Calculated properties

3R-AlAgO₂
functional: PET-OMat-S (machine-learned potential)
unit cell volume (hexagonal axes, Z = 3): 136.3 Å³
volume per atom: 11.36 Å³